r2SCAN meta-GGA predicts that rhombohedral lithium dysprosium bismuth sulfide (Li4Dy3BiS8) (R-3m, #166) has an in-plane (ab) hole effective mass of 0.62 m₀ and a c-axis hole effective mass of 1.2 m₀. r2SCAN+rVV10 predicts that monoclinic rubidium lutetium nickel sulfide (RbLuNiS3) (P2_1/m, #11) has a hole eff. mass (b direction) of 0.43 m₀, a hole effective mass along [101] of 2.0 m₀ and a mh* at 3° from [10−1] of 32 m₀. r2SCAN+rVV10 gives monoclinic Cs2 S4 Se1 (C2/m, #12) a c-axis hole effective mass of 0.42 m₀, a hole eff. mass (b direction) of 1.5 m₀ and an effective hole mass mh along the reciprocal axis a* of 10 m₀. r2SCAN+U gives rhombohedral potassium manganese uranium oxide (K2MnU3O11) (R-3c, #167) an in-plane (ab) hole effective mass of 3.6 m₀ and a c-axis hole effective mass of 5.0 m₀. r2SCAN meta-GGA predicts that Li4OsH6 (R-3c) has an in-plane (ab) hole effective mass of 6.2 m₀ and a c-axis hole effective mass of 6.6 m₀. r2SCAN meta-GGA predicts that rhombohedral CuF3 (copper trifluoride) (R-3c, #167) has an in-plane (ab) hole effective mass of 9.1 m₀ and a c-axis hole effective mass of 13 m₀. r2SCAN+rVV10 gives CsRb2Ba2Br7 (Imm2) a hole effective mass along [100] of 2.1 m₀ and a c-axis hole effective mass of 2.6 m₀. r2SCAN+rVV10 gives triclinic silver mercury chloride (AgHg3Cl8) (P-1, #2) an effective hole mass along a direction 16 degrees from the crystallographic b axis of 4.4 m₀ and a valence-band hole effective mass at an angle of 21° to a of 6.2 m₀. r2SCAN+rVV10 gives monoclinic sodium dysprosium thulium telluride (Na2DyTmTe4) (P2/m, #10) a hole effective mass along [100] of 0.37 m₀, a hole eff. mass (b direction) of 0.38 m₀ and an out-of-plane hole effective mass (⊥ ab) of 2.5 m₀. r2SCAN meta-GGA predicts that tetragonal Ge1 In2 Mg1 N4 (I-42m, #121) has an in-plane (ab) hole effective mass of 1.2 m₀ and a c-axis hole effective mass of 1.2 m₀. r2SCAN+U predicts that monoclinic strontium erbium molybdenum oxide (Sr2ErMoO6) (P2_1/c, #14) has a valence-band hole effective mass at an angle of 7° to the reciprocal axis c* of 2.3 m₀, a hole eff. mass (b direction) of 3.9 m₀ and a valence-band hole effective mass at an angle of 7° to a of 13 m₀. r2SCAN+rVV10 gives monoclinic copper indium telluride (CuIn5Te8) (C2, #5) a hole effective mass along [100] of 0.27 m₀, a hole eff. mass (b direction) of 0.72 m₀ and a c-axis hole effective mass of 2.7 m₀.